Computed values

MnP-type VAs / r2SCAN, intrinsic part, bands filled at 300 K / spin Hall conductivity (r2SCAN) -442 ħ/e S/cm / r2SCAN spin Hall conductivity with spin polarization parallel to the spin current 124 ħ/e S/cm